Computed values

[r²SCAN] ZnFeCrO4 (space group P-4m2, No. 115): unit cell volume (Z = 4) = 292.9 Å³, volume per atom = 10.46 Å³
[HSE06] TaMo4N5 (space group Amm2): unit cell volume (20 atoms) = 200.4 Å³